{"compound": "La2CuGe3", "space_group": "P-6m2, hexagonal", "method": "anisotropic Eliashberg theory in r²SCAN", "superconducting transition temperature from anisotropic Eliashberg theory in r2SCAN, including any correction for spin-orbit coupling [K]": 4.5}